Simulation summary

* Ba4Cr3O10 (I4/mmm, tetragonal): DFT-r2SCAN (remark: other calculations of this phase find no net moment) magnetic moment 6.00 μB/formula unit
* CoPt12Li3 (P4/mmm): DFT-PBEsol (remark: another spin order may be lower) magnetic moment 2.69 μB per formula unit
* IrSb2Sc6 (P-62m, hexagonal): DFT-r2SCAN net magnetic moment 3.17 μB per formula unit
* Cl6CuMg2 (C2/m, monoclinic): r²SCAN+rVV10 magnetic moment 0.00 μB/formula unit
* C16H24Cl4CuN2 (C2, monoclinic): DFT (LDA) net magnetic moment per f.u. 1.00 Bohr magnetons
* B8Fe2Ru18Ti9 (P4/mbm, tetragonal): DFT-r2SCAN total magnetic moment 0.00 μB/formula unit
* O3Te (R32, rhombohedral): r²SCAN+rVV10 net moment 0.00 μB/formula unit
* Cu18O36Sc17V (P-3m1, trigonal): r²SCANh (remark: the magnetic order is undecided) total magnetic moment 2.00 μB per formula unit
* Cu4Ru2Si (R-3m, rhombohedral): DFT-r2SCAN total magnetic moment per formula unit 0.39 μB
* Fe2Si (P-62m, hexagonal): DFT-r2SCAN total magnetic moment 4.40 μB per formula unit
* CoNbSi2Zr (I-4m2, tetragonal): mBEEF (remark: another spin order may be lower) net magnetic moment per f.u. 2.05 Bohr magnetons
* Fe2LaN3Sr (C2, monoclinic): DFT-r2SCAN net magnetic moment 0.00 μB/formula unit
* Cl6TcW (P-31m, trigonal): r²SCAN+U+rVV10 total magnetic moment 0.00 μB per formula unit
* Co2MgNb (Fm-3m, cubic): MS1 (remark: other calculations of this phase find no net moment) magnetic moment per formula unit 1.10 μB
* Al2O3 (Amm2, orthorhombic): DFT-r2SCAN magnetic moment per formula unit 0.00 μB
* defect chalcopyrite CdGa2S4 (I-4, tetragonal): HSEsol net magnetic moment 0.00 μB per formula unit
* BN5Si3 (P-3, trigonal): DFT-r2SCAN total spin moment 0.00 μB per formula unit
* Co2CuLa6 (Immm, orthorhombic): DFT-r2SCAN magnetic moment 0.00 μB per formula unit
* Ge2NSc2V2 (I4/mmm, tetragonal): DFT-r2SCAN magnetic moment 0.00 μB per formula unit
* FeLi2O4Si (I-4, tetragonal): r²SCAN+U total spin moment 0.00 μB per formula unit
* Nb5CuB3 (Pmmn): DFT-r2SCAN magnetic moment 0.00 μB per formula unit
* CsCu2NiCl8 (P-3): r²SCAN+U+rVV10 magnetic moment 1.00 μB/formula unit
* Ba2Se3Sn2Te (Pc, monoclinic): HSE06+D3 total magnetic moment 0.00 μB per formula unit
* Al2GeI2 (I-4m2, tetragonal): r²SCAN+rVV10 magnetic moment per formula unit 0.00 μB